DFT results

| Crystal | Symmetry | Functional | AFQMC bulk modulus [GPa] | V0 (AFQMC) [Å³ per atom] | ΔV/V (AFQMC − DFT) [%] |
|---|---|---|---|---|---|
| Ga2GeSe | I-42d | AFQMC on the volume (with the RPA's size correction) | 69.5 | 23.45 | -1.2 |